ScMgIn (P-62m) / r2SCAN meta-GGA / magnetization M 0.00 μ_B/atom
Zn5Ge (C2/m, No. 12) / PET-OMat-S (machine-learned potential) / GH 11.66 GPa / polycrystalline Young's modulus (Hill) 32.90 GPa / VRH Poisson's ratio 0.411 / polycrystalline longitudinal sound velocity 3.345 km/s / speed of sound (shear waves, polycrystal) 1.301 km/s / Debye temperature from elastic constants 174.1 K
Zr6RhSn (Pm-3, No. 200) / r2SCAN meta-GGA / calculated SOC-corrected band gap 0.00 eV
IrTeCl2 (C2/m, No. 12) / HSE06 hybrid DFT / calculated minimum direct energy gap 1.98 eV / calculated SOC-corrected band gap 1.79 eV / calculated minimum direct band gap with spin-orbit coupling 1.89 eV
ordered PtSi0.75Ge1.25 (P-43m, No. 215) / TPSS (remark: doubtful) / enthalpy of mixing ΔH_mix from the Fm-3m end members PtSi2 and PtGe2 28.39 meV/atom
Bi2GeS4 (R-3m, No. 166) / HSE06+SOC / Seebeck coefficient Sa of the undoped material at 600 K -228 μV K⁻¹ / Seebeck coefficient Sa of the undoped material at 900 K -140 μV K⁻¹ / intrinsic Seebeck coefficient along the c axis at 600 K 636 μV K⁻¹ / intrinsic Seebeck coefficient along the c axis at 900 K 534 μV K⁻¹
KNaNdTaO5 (P4/nmm, No. 129), H at an interstitial site (H_i) / r2SCAN with HSE06 band edges (remark: further charges may be stable; 4f levels left out) / (1+/1−) thermodynamic transition level above the valence band edge 3.17 eV / (1+/1−) thermodynamic transition level below the conduction band edge 1.80 eV
Cu2Te3I2 (R-3m, No. 166) / r2SCAN+rVV10 / sliding energy barrier 1.94 meV Å⁻² / sliding energy barrier (higher value if there are two interlayer gaps) 1.94 meV Å⁻²
Pr4Co3O10 (P21/c, No. 14) / r2SCAN+U (remark: 4f moments left out; the magnetic order is undecided) / site magnetic moment (max.) 2.26 Bohr magnetons / magnetisation μ0M 0.39 T / absolute spin polarisation at the Fermi level 100 % / energy gain of the FM state over the most stable alternative spin configuration 0.0 meV per magnetic atom
CoIr2 (Immm, No. 71) / r2SCAN meta-GGA / slope of ln(magnetic moment) vs. ln(volume) 2.14 / bulk modulus (K) 297 GPa
YbNi4P2 (P42/mnm), (001) surface, 8.8 Å film / r2SCAN+rVV10 / vacuum work function 4.17 eV
Ba2AsTaO6 (Fm-3m, No. 225) / DFT (PBEsol) / compression modulus 153 GPa
Cs2IrI2Cl4 (I4/mmm), 193Ir Mössbauer spectrum / r2SCAN+rVV10 / δIS (Ir, rel. to Ir metal) -1.25 mm/s
BiAl2SbO8 (Cmmm), at 300 K / r2SCAN meta-GGA / lattice thermal conductivity along the a axis 27 W m-1 K-1 / κph ∥ b 20 W m-1 K-1 / c-axis lattice thermal conductivity 27 W m-1 K-1
CrSeI (Cmcm, No. 63) / r2SCAN+SOC / net spin magnetization 0.40 T
monoclinic ZrO2 (P21/c), N on O's site next to Ti on Zr's site / PBE0 / (4+/3+) thermodynamic transition level above the valence band edge 1.48 eV / (3+/2+) thermodynamic transition level above the valence band edge 2.32 eV / (2+/1−) thermodynamic transition level above the valence band edge 2.38 eV / (1−/2−) thermodynamic transition level above the valence band edge 4.48 eV
Ti4Co7Ni (P2/m, No. 10), at 20 GPa / optB88-vdW / atomic volume 11.2 Å³ per atom
NiAu4Cu3 (Pmmm, No. 47) / HISS (remark: doubtful: it relaxed to a cell whose proportions differ from the given one's by over 8%) / density of electronic states g(E) within roughly 0.2 eV on either side of the Fermi level 0.231 states/eV per atom
KSrCeCl6 (P-31c, No. 163) / r2SCAN+U / formation energy relative to the convex hull 52 meV/atom / ρ_calc 2.57 g/cm³
Ga7Te10 (R32, No. 155), Cl-on-Te substitution (Cl_Te) (site 1 of 5), 1 in 20 / rev-vdW-DF2 / calculated width of the largest electronic gap close to EF 0.714 eV / calculated occupied-unoccupied gap 0.000 eV
CsOH·3H2O (P21/c, No. 14), Ba-on-Cs substitution (Ba_Cs) / r2SCAN+rVV10 with HSE06 band edges / ZPL (h⁺ capture at q = 0) 6.04 eV / E_rel (h⁺ capture at q = 0) 1.57 eV / ⟨ħω⟩ (h⁺ capture, initial q = 0) 106 meV / classical energy barrier for hole capture by multiphonon emission at charge 0 3.20 eV / PL peak position for radiative hole capture by the 0 charge state 4.48 eV / emission linewidth at 300 K for hole capture by the 0 charge state 0.97 eV
KBaMnO4 (Pnma) / r2SCAN+U and HSE06 / max. polar LO freq. 874 1/cm
Ba7Ru4O15Br2 (R-3m, No. 166) / r2SCAN meta-GGA / free-carrier plasma energy without interband screening 1.18 eV / lowest of the three principal unscreened plasma energies 0.00 eV / energy of the lowest plasmon mode 0.68 eV / energy width of the transparent range above the plasmon 0.57 eV / solar absorptance αs (opaque) 84 % / fraction of daylight transmitted by a 10-nm-thick film 90 %
Ti5CuSb2 (I4/mcm, No. 140) / PBEsol+DMFT at 600 K with a fixed double counting, paramagnetic / DMFT gap in the paramagnetic phase 0.0 eV / DMFT mass enhancement 1.30 / Sommerfeld parameter γ per f.u. in dynamical mean-field theory (DMFT) 26.4 mJ/(mol K²) / maximum root-mean-square z component of the instantaneous local moment in DMFT 1.71 Bohr magnetons / DMFT long-time local moment along one axis in the paramagnetic state, maximum over sites 0.32 Bohr magnetons